Simulation summary

Calculations on TiMnO4 in Cmmm, No. 65 with r2SCAN+U yield a density of 4.68 g/cm³ and an energy above competing phases of 13 meV/atom.

Calculations on MgNaAs in P4/nmm, No. 129 (biaxially strained by +1% in the (001) plane) with GW (G0W0 from PBE) yield a calculated band gap of 1.84 eV.